First-principles data

PBEsol predicts that Be2Hg8Se6Te3S (C2) has a cell volume V of 1100 Å³ and a number of atoms in the cell of 40.
r2SCAN gives CaEr3Ir7Si7 (P4/nmm) a cell volume V of 603.0 Å³ and a number of formula units Z of 2.
SevenNet-l3i5 (machine-learned potential) gives TiCu2Ge (P4/mmm) a cell volume V of 55.68 Å³ and a number of atoms in the cell of 4.
PBEsol gives HfZr2N3 (P-3m1) a cell volume V (Z = 1) of 69.90 Å³.
r2SCAN gives Co3Pt6CuNi2 (C2/m) a cell volume V (Z = 2) of 321.9 Å³.
PBE predicts that CrSeCl (I4_1md) has a cell volume V of 534.7 Å³ and a number of atoms in the cell of 24.
PBEsol gives GaAl3As3Sb (Pmm2) a cell volume V of 194.3 Å³ and a number of formula units Z of 1.
PBEsol gives MgZnPbVO6 (R3) a cell volume V (hexagonal axes) of 342.0 Å³ and a number of formula units Z of 3.
r2SCAN gives Ni2AgCuIn2 (P-6m2) a cell volume V of 92.07 Å³ and a number of formula units Z of 1.
PBEsol predicts that AlB7Sb8 (Imm2) has a cell volume V (32 atoms) of 651.1 Å³.
r²SCAN+rVV10 gives BaYAuSe3 (P2_1/m) a cell volume V of 327.1 Å³ and a number of atoms in the cell of 12.
r²SCAN+SOC predicts that Li2AgAs (P6_3/mmc) has a cell volume V (8 atoms) of 136.2 Å³.